Calculated properties

With TASK, we obtain for Mg₂Ga₂S₅ (P3̄m1, trigonal) a calculated direct–fundamental bandgap difference (TASK) of 0.00 eV.